ScSbO4 (space group P21/c), at 600 K | r²SCAN | frequency below which heat is carried (50%) 94 cm-1 | frequency below which heat is carried (90%) 251 cm-1
Ba2Y(CO3)2F3 (space group Pbcn), at 600 K | r²SCAN | frequency below which heat is carried (50%) 41 cm-1 | frequency below which heat is carried (90%) 112 cm-1